Calculated properties

Q: What does DFT-PBEsol give for orthorhombic La2CuZn (Pmm2, orthorhombic)?
A: The density is 7.314 g/cm³, the mean distance to the nearest neighbour is 2.985 Å, the lattice constant a is 3.620 Å, the lattice constant b is 4.754 Å, the lattice constant c is 5.366 Å and the mean distance from the Zn site to its 12 nearest neighbours is 3.195 Å.

Task: estimate the r²SCAN+U result for trigonal AgVTeO6 (P-31c, trigonal).
Answer: density 5.60 g/cm³ and energy above competing phases 33 meV/atom

Q: What does DFT-r2SCAN give for monoclinic SrLa4Pb2GeBi (C2/m, monoclinic)?
A: The density is 7.31 g/cm³, the energy above competing phases is 60 meV/atom, the cohesive energy is 4.16 eV/atom and the states at Fermi level is 0.33 per eV per atom.

Task: estimate the DFT-r2SCAN result for hexagonal InMo3S3 (P6_3/m, hexagonal).
Answer: density 5.69 g/cm³, energy above competing phases 27 meV/atom and cohesive energy 4.63 eV/atom

Q: What does DFT-r2SCAN give for Ir4SnPb3 (Imm2)?
A: The density is 15.14 g/cm³, the mean distance to the nearest neighbour is 2.728 Å, the lattice constant a is 4.104 Å, the lattice constant b is 11.35 Å, the lattice constant c is 7.105 Å and the mean distance from Sn to its 6 nearest neighbours is 2.713 Å.